First-principles data

| formula | space group | theory | volume [A^3/atom] |
|---|---|---|---|
| Ga₂Ca₃Cl₈ | C2/m | r2SCAN+rVV10 | 30 |
| NiCo | P4/nmm | mBEEF | 11 |